Computed values

tetragonal Ni3La4O10 by GGA-PBEsol (remark: doubtful) → magnetic moment 0.44 μB/formula unit
Fe-Ni compound FeNi4 (I4/m) by BLYP → magnetic moment 5.12 μB/formula unit
manganese nickel silicide Mn3NiSi4 (R3) by rMS-RPBEl → total magnetization per formula unit 1.20 μB
Ti-Co-Sn compound Ti5CoSn3 (P63/mcm) by GGA-PBE → total magnetic moment per formula unit 0.00 μB